First-principles data

formula, space group, system, theory, remark, result, observed
KCdSb (potassium cadmium antimonide), #129, holes, HSE06 with spin–orbit coupling, -, thermopower at 900 K for a doping level of 1e+18 cm⁻³ -66 uV/K; thermopower at 900 K for a doping level of 1e+19 cm⁻³ -30 uV/K; thermopower at 900 K for a doping level of 1e+20 cm⁻³ 158 uV/K; thermopower at 900 K for a doping level of 1e+21 cm⁻³ 86 uV/K, -
Ba3AcIr2O9, P63/mmc, -, DFT (r2SCAN), -, mean atomic volume 16.0 Å^3/atom, -
C10H8CaO11Zn, P2/c, -, r²SCAN+rVV10 shifted to the HSE06 gap, -, static index of refraction (electronic only) 1.75; electronic dielectric constant 3.06; n(589 nm) 1.79; long-wavelength Δn 0.224; optical birefringence at 589 nm 0.258; Abbe's number 24, -
Ag₂AsSe₂S, #36, -, r²SCAN+rVV10, -, wavelength of the dip in reflectivity 700 nm; reflectance at the dip minimum 18 %, -
MgAl2GeN4, I-42m, -, DFT-PBEsol, -, polarization-averaged long-wavelength refractive index 2.205; birefringence (n_e − n_o) 0.051, -
V-Zn compound VZn₂, #139, -, DFT (r2SCAN), -, logarithmic volume derivative of the magnetic moment 1.98; inverse volume compressibility 111 GPa, -
C₁₈H₃₆Cl₄N₈O₆Pt, #2, -, r²SCAN+rVV10, -, carbon 2p occupation number per atom 2.7; centroid of the occupied C 2p PDOS (E_VBM = 0) -4.90 eV; oxygen 2p occupation number per atom 4.4; centroid of the occupied O 2p PDOS (E_VBM = 0) -4.03 eV; chlorine 3p occupation number per atom 5.4; centroid of the occupied Cl 3p PDOS (E_VBM = 0) -1.72 eV, -
MAX-phase Ti₂AlN(0001) on top of hexagonal CdSe(0001)A, -, -, r²SCAN+rVV10, -, closest atomic contact across the interface 2.46 Å; interface dipole potential 0.614 eV, -
Mo₃CoP₄ (molybdenum cobalt phosphide), #58, -, r²SCAN+rVV10, -, ρ_calc 6.93 g/cm^3; decomposition energy ΔE_d (compound minus competing phases) 117 meV per atom; atomisation energy per atom 5.21 eV/atom; density of states at the Fermi energy 0.26 per eV per atom, -
Sr-Rh-Sn-Bi compound SrRh₂SnBi, #129, -, DFT (r2SCAN), -, enthalpy of formation -0.57 eV/atom, -
Y₃In₃TiTe₈ (yttrium indium titanium telluride), #166, -, r²SCAN+rVV10, -, yttrium 4d occupation number per atom 1.9; indium 5s occupation number per atom 1.8; occupied In 5s band centre relative to E_F -3.80 eV; indium 5p occupation number per atom 1.2; titanium 3d occupation number per atom 2.7; occupied Ti 3d band centre relative to E_F -2.25 eV, -
Au₃InTiTe₄ (gold indium titanium telluride), #215, -, r²SCAN+rVV10, -, "calculated direct band gap deformation potential ∂E_g,dir/∂ln V 3.33 eV; inverse volume compressibility 43.3 GPa", -
Rh2Te5, P-1, -, r²SCAN+rVV10, -, net spin moment 0.00 μ_B/atom, -
Hf-Zr-Pd-Cu compound HfZrPdCu, #38, -, DFT (r2SCAN), -, elastic constant C44 -1.1 GPa; elastic constant C55 75.7 GPa; elastic constant C66 73.1 GPa, -
YPt2Ga, P63/mmc, -, DFT (r2SCAN), -, ρλ along the worst axis 15.5 ×10⁻¹⁶ Ω m², -
CaCo2Si2N, I4/mmm, -, DFT (r2SCAN), -, bare intraband plasma frequency ħω_p 3.27 eV; lowest bare plasma energy over all polarisations 2.89 eV; lowest bulk plasmon energy 17.65 eV; solar absorptivity of the opaque material 57 %; visible light transmittance of a 10 nm film 37 %; hyperbolic window width 0.00 eV, -
Hf₂TiNi₂Pd₂As₄, #6, -, DFT (r2SCAN), -, density of states at the Fermi level with spin-orbit coupling 0.14 per eV per atom, -
TlNdSe₂ (thallium neodymium selenide), #166, -, hybrid DFT (HSE06), 4f levels left out, calculated bandgap 1.80 eV, -
Li₃AgPu₂Se₆ (lithium silver plutonium selenide), #12, -, r²SCAN shifted to the HSE06 gap, -, static index of refraction (electronic only) 3.28; electronic dielectric constant 10.8; n(589 nm) 2.48; long-wavelength Δn 0.718; optical birefringence at 589 nm 0.569; optical absorption edge at 1 μm⁻¹ (direct transitions only) 0.99 eV, -
K₂Se₂ (potassium selenide), #189, -, r²SCAN+rVV10, -, enthalpy of formation -1.11 eV/atom, -
CuAu₃Ga₃AlTe₈, #81, -, "derived from AMSET without the carriers' screening of phonons (r²SCAN's bands fitted to HSE06's, with spin-orbit coupling), and from the phonons' Boltzmann equation (r²SCAN+rVV10)", -, p-type zT_max at 600 K with κ_lat extrapolated from 300 K 2.52, -
distorted trirutile CrTa₂O₆, -, -, r²SCAN+U, -, largest magnetic moment from the spin density integrated over an atomic sphere 3.07 μ_B; mean spin splitting ⟨ΔE_s⟩ of the filled bands (topmost 1 eV) 0.025 eV; mean spin-splitting energy over the first 1 eV of the unoccupied bands 0.052 eV; energy difference E_non-AM − E_AM between the most stable non-altermagnetic and altermagnetic orders 1.4 meV per magnetic atom, -
NaYCd₂Te₂Se₂, #166, -, r²SCAN+rVV10, -, ρ_calc 5.15 g/cm^3; atomisation energy per atom 3.50 eV/atom, -
zinc blende CdTe, #216, -, GW (G0W0@r²SCAN), -, calculated bandgap 1.80 eV, band gap 1.45 eV (cubic)